Simulation summary

Calculations on Dy2OS2 [Pnma] with r²SCAN yield a unit cell volume (Z = 4) of 396.6 Å³.
Calculations on Y2FeRh2Ir2B4 [Fmmm] with r²SCAN yield a unit cell volume (44 atoms) of 574.6 Å³.
Calculations on Nb2MoAl [Ama2] with PET-OMAD-S (machine-learned potential) yield a unit-cell volume (Z = 4) of 260.0 Å³ and a volume per atom of 16.25 Å³.
With MACE-MPA-0 (machine-learned potential), we obtain for In2B3As4Sb [Cm] a cell volume V (Z = 2) of 398.8 Å³.
Calculations on In3GaTe2Se2 [R3m] with r2SCAN+rVV10 yield a unit-cell volume (hexagonal axes) of 747.9 Å³ and a number of formula units Z of 3.
Calculations on Fr2SnBrCl5 [I4mm] with r2SCAN+rVV10 yield a unit cell volume of 582.7 Å³ and a number of atoms in the cell of 18.
Calculations on W3Nb3PtAg [Pmmm] with r2SCAN+SOC yield a cell volume V (8 atoms) of 133.4 Å³.
With r²SCAN, we obtain for anatase-type ZrO2 a unit cell volume (Z = 4) of 172.3 Å³.
Calculations on Al3B8 [Fmmm] with r²SCAN yield a volume of the conventional unit cell (Z = 4) of 389.8 Å³.
With MACE-MPA-0 (machine-learned potential), we obtain for ordered Sn1.5Ge0.5C [Imm2] a unit-cell volume of 240.2 Å³, a number of atoms in the cell of 12 and a volume per atom of 20.02 Å³.
Calculations on LiCuHgSnTe4 [I-4] with r²SCAN yield a volume of the conventional unit cell of 505.3 Å³, a number of formula units Z of 2 and a volume per atom of 31.58 Å³.
With SCAN, we obtain for CaIn2Ge2 [P-3m1] a cell volume of 124.7 Å³ and a number of atoms in the cell of 5.
Calculations on C11H11FO2 [P21] with r2SCAN+rVV10 yield a unit cell volume (50 atoms) of 424.0 Å³.
Calculations on CrPdNi6 [P4/mmm] with PBEsol yield a volume of the unit cell (Z = 1) of 87.82 Å³.
Calculations on Heusler VMn2Al [Fm-3m] with BLYP (remark: doubtful) yield a unit-cell volume (Z = 4) of 202.5 Å³.
With revTPSS, we obtain for NbFeSb half-Heusler a cell volume V of 205.8 Å³ and a number of formula units Z of 4.
With PBEsol, we obtain for LiZnF3 [Pnma] a cell volume of 205.6 Å³ and a number of atoms in the cell of 20.
Calculations on Ge2Te [Cmcm] with rVV10 yield a cell volume (12 atoms) of 352.2 Å³ and a volume per atom of 29.35 Å³.
Calculations on ilmenite-type AgSbO3 with PBEsol yield a cell volume V (hexagonal axes, 30 atoms) of 409.4 Å³ and a volume per atom of 13.65 Å³.
Calculations on cubic Laves phase ZrIr2 with PBE yield a volume of the unit cell of 409.2 Å³, a number of atoms in the cell of 24 and a volume per atom of 17.05 Å³.
Calculations on HfTiGe2O8 [Immm] with r²SCAN yield a unit cell volume of 250.3 Å³ and a number of formula units Z of 2.
With r2SCAN+D3(BJ), we obtain for RbCaH2F [P4/mmm] a unit cell volume of 88.09 Å³ and a number of formula units Z of 1.
With PBE+D3(BJ), we obtain for SbGaAs2 [P-4m2] a volume of the unit cell of 110.5 Å³, a number of formula units Z of 1 and a volume per atom of 27.62 Å³.
With PET-OMAD-S (machine-learned potential), we obtain for Cd5S4Se [R3m] a conventional cell volume (hexagonal axes) of 761.6 Å³ and a number of formula units Z of 3.
With r²SCAN, we obtain for B20 RuGe [P213] a conventional cell volume of 114.6 Å³ and a number of atoms in the cell of 8.
With PBEsol, we obtain for MnPtPdCu [F-43m] (remark: not the ground state) a volume of the conventional unit cell (Z = 4) of 217.9 Å³ and a volume per atom of 13.62 Å³.
Calculations on CH4 [I-43m] with r2SCAN+D3(BJ) (remark: doubtful: two programs disagree under rev-vdW-DF2) yield a unit-cell volume of 87.43 Å³ and a number of atoms in the cell of 10.
Calculations on Zr2O [P42/mnm] with rMS-RPBEl yield a cell volume V of 96.82 Å³ and a number of atoms in the cell of 6.
Calculations on Sc2CuZn [P4/mmm] with r²SCAN yield a unit-cell volume of 70.84 Å³ and a number of atoms in the cell of 4.
Calculations on Mg3Cd2BeS3Te3 [Cm] with PBEsol yield a conventional cell volume of 629.1 Å³ and a number of formula units Z of 2.
Calculations on Cs4AuCuAs2 [C2/m] with r2SCAN+D3(BJ)-ATM yield a unit cell volume (16 atoms) of 558.9 Å³ and a volume per atom of 34.93 Å³.
Calculations on SrGe6N8 [Imm2] with PET-MAD-S 1.6 (machine-learned potential) yield a unit cell volume (30 atoms) of 408.6 Å³ and a volume per atom of 13.62 Å³.